[r²SCAN] KBeInF6 (space group No. 11): energy above hull (E_hull) = 0.0 meV/atom, cohesive energy per atom = 4.51 eV/atom, mass per unit volume = 4.19 g/cm^3
[r2SCAN+rVV10] Sc2Br3Cl (space group No. 12): energy above hull (E_hull) = 15 meV/atom, cohesive energy per atom = 4.26 eV/atom, mass per unit volume = 3.91 g/cm^3
[r2SCAN+rVV10] (NO2)RuF6 (space group No. 65): energy above hull (E_hull) = 0.0 meV/atom, cohesive energy per atom = 3.72 eV/atom, mass per unit volume = 3.48 g/cm^3
[r2SCAN+U] Mg2FeO4 (space group No. 65): energy above hull (E_hull) = 65 meV/atom, mass per unit volume = 3.92 g/cm^3
[r2SCAN+U] CoMn3(PO4)4 (space group No. 6): energy above hull (E_hull) = 27 meV/atom, mass per unit volume = 3.68 g/cm^3
[r2SCAN+rVV10] Fr2NbOCl5 (space group No. 107): energy above hull (E_hull) = 0.0 meV/atom, mass per unit volume = 4.48 g/cm^3, ΔH_f (incl. SOC) = -2.177 eV/atom
[r²SCAN] Ca2ZrTiO6 (space group P21/c): energy above hull (E_hull) = 13 meV/atom, cohesive energy per atom = 6.67 eV/atom, mass per unit volume = 4.36 g/cm^3
[r2SCAN+rVV10] PbY2I2 (space group No. 166): energy above hull (E_hull) = 0.0 meV/atom, cohesive energy per atom = 4.20 eV/atom, mass per unit volume = 5.99 g/cm^3, ΔH_f (incl. SOC) = -1.265 eV/atom
[r2SCAN+rVV10] iridium(IV) fluoride (IrF4) (space group No. 64): energy above hull (E_hull) = 43 meV/atom, cohesive energy per atom = 3.78 eV/atom, mass per unit volume = 7.34 g/cm^3, ΔH_f (incl. SOC) = -1.585 eV/atom, SOC-corrected cohesive energy = 3.67 eV/atom
[r²SCAN] zavaritskite (bismuthyl fluoride): energy above hull (E_hull) = 0.0 meV/atom, cohesive energy per atom = 3.94 eV/atom, mass per unit volume = 9.31 g/cm^3, ΔH_f (incl. SOC) = -1.779 eV/atom; vs lab value: density = 9.1 g/cm³ (E0_1 type)
[r2SCAN+rVV10] TiSn6F16 (space group No. 15): energy above hull (E_hull) = 0.0 meV/atom, cohesive energy per atom = 4.47 eV/atom, mass per unit volume = 4.81 g/cm^3, ΔH_f (incl. SOC) = -2.722 eV/atom
[r²SCAN] NaMnVS3 (space group P-1): energy above hull (E_hull) = 86 meV/atom, cohesive energy per atom = 4.15 eV/atom, mass per unit volume = 3.28 g/cm^3